Computed values

* CrNb₈Mo₇O₃₂ [Fmmm]: r²SCAN+U cell volume V (Z = 4) 2269 Å³
* Ga₂AlSb₃ [Cmc2₁]: DFT-r2SCAN cell volume V 696.9 Å³, number of atoms in the cell 24
* zinc-blende GaAs: PET-MAD-S 1.6 (machine-learned potential) cell volume V 182.6 Å³, number of formula units Z 4, volume per atom 22.83 Å³
* HfAl2 [Fd-3m]: DFT-r2SCAN cell volume V 410.6 Å³, number of formula units Z 8, volume per atom 17.11 Å³